First-principles data

At the r²SCAN with HSE06 band edges level, Ga<sub>2</sub>AsP(001) with a GdSi overlayer (remark: this method failed a lab check: a barrier's change between two contacts on one III–V crystal; this method failed a lab check: a barrier's change between two nitrides or other such compounds on Si or Ge; 4f levels left out) shows an n-type barrier height of 0.84 eV and a p-type barrier height of 0.97 eV.
According to r²SCAN+rVV10 with HSE06 band edges, a cubic YH<sub>2</sub>(110) contact on monoclinic As<sub>2</sub>Te<sub>3</sub>(001) (remark: this method failed a lab check: a barrier's change between two metals on one substrate) has an n-type barrier height of -0.07 eV and a p-type barrier height of 0.74 eV.
At the r²SCAN+rVV10 with HSE06 band edges level, Rh(001) deposited on LaAlO<sub>3</sub>(10−14) (rhombohedral perovskite type) shows an n-type barrier height of 2.05 eV.
At the HSE06 level, P in place of Si at the interface of ZrSi2(010) on Si(001) (1.69×10¹⁴ per cm²) (remark: an idealized interface; the same calculation in r2SCAN failed its lab check) shows an electron barrier height of 0.33 eV and a p-type Schottky barrier height of 0.82 eV.
At the r²SCAN with HSE06 band edges level, 3C-SiC(100) with a LaPt<sub>5</sub> overlayer (remark: this method failed its lab check) shows an n-type barrier height of 0.66 eV and a p-type barrier height of 1.57 eV.
According to r²SCAN+rVV10 with HSE06 band edges, a hexagonal TaB<sub>2</sub>(10-12) contact on orthorhombic Sr<sub>3</sub>As<sub>4</sub>(010) (remark: this method failed a lab check: a barrier's change between two metals on one substrate) has an n-type barrier height of 0.447 eV and a p-type barrier height of 0.683 eV.
At the r²SCAN+rVV10 with HSE06 band edges level, the NbC(100)/monolayer ZrNCl contact (remark: this method failed a lab check: a barrier's change between two contacts, against spectra) shows an n-type barrier height of 0.0583 eV and a p-type barrier height of 2.82 eV.
According to r²SCAN+rVV10 with HSE06 band edges, monolayer Sb2Te3 on VSe2 (remark: this method failed a lab check: a barrier's change between two contacts, against spectra) has an n-type barrier height of 0.424 eV and a p-type barrier height of 0.310 eV.
According to r²SCAN with HSE06 band edges, Ge(110) with a Lu overlayer has an n-type barrier height of 0.452 eV and a p-type barrier height of 0.201 eV.
According to r²SCAN with HSE06 band edges, Cd<sub>2</sub>SeTe(110) with an Y overlayer (remark: this method failed a lab check: a barrier's change between two contacts on one III–V crystal; this method failed a lab check: a barrier's change between two nitrides or other such compounds on Si or Ge) has an n-type barrier height of -0.40 eV and a p-type barrier height of 1.49 eV.
At the r²SCAN+rVV10 with HSE06 band edges level, a tetragonal Ni<sub>3</sub>P(110) contact on cubic ScPdSb(110) (remark: this method failed a lab check: a barrier's change between two metals on one substrate) shows an n-type barrier height of 0.474 eV and a p-type barrier height of -0.0739 eV.
At the r²SCAN+rVV10 with HSE06 band edges level, a trigonal Ni<sub>2</sub>In<sub>3</sub>(0001) contact on cubic GaP(111)B (remark: this method failed a lab check: a barrier's change between two metals on one substrate) shows an n-type barrier height of 1.45 eV and a p-type barrier height of 0.766 eV.
According to r²SCAN+rVV10 with HSE06 band edges, Be(0001) deposited on Cu<sub>2</sub>O(111) (cuprite type) has an n-type barrier height of 0.76 eV.
At the r²SCAN+rVV10 with HSE06 band edges level, a cubic MgPd(100) contact on orthorhombic ThS<sub>2</sub>(001), coincidence cell 4 (remark: this method failed a lab check: a barrier's change between two metals on one substrate) shows an n-type barrier height of 0.380 eV and a p-type barrier height of 1.27 eV.
At the r²SCAN+rVV10 with HSE06 band edges level, a Pu2C3-type Y<sub>2</sub>C<sub>3</sub>(100) contact on pyrite-type PtAs<sub>2</sub>(100) (remark: this method failed a lab check: a barrier's change between two metals on one substrate) shows an n-type barrier height of 0.34 eV.
According to r²SCAN+rVV10 with HSE06 band edges, Al(001) deposited on BN(0001) (layered boron nitride structure) has an n-type barrier height of 3.25 eV.